O7 Pd3 Zn1 (No. 62) was studied in DFT (r2SCAN), where its magnetic moment equals 0.00 μB/formula unit. C6 Sr1 (No. 194) was studied in DFT (r2SCAN), where its magnetic moment equals 0.00 μB/formula unit. Within r2SCAN+U, BiV5O10 (P1) is found to have a magnetic moment of 7.00 μB/formula unit. O1 Zr3 (No. 155) was studied in DFT (r2SCAN), where its magnetic moment equals 0.00 μB/formula unit. Cs1 Hf2 N3 (No. 36) was studied in DFT (r2SCAN), where its magnetic moment equals 0.00 μB/formula unit. Cu16 O1 Se24 Sn8 Te7 Zn8 (No. 1) was studied in HSEsol, where its magnetic moment equals 0.00 μB/formula unit. Li3 O5 Re1 (No. 2) was studied in DFT (r2SCAN), where its magnetic moment equals 0.00 μB/formula unit. O5 Si1 V2 (No. 70) was studied in r2SCAN+U, where its magnetic moment equals 0.00 μB/formula unit.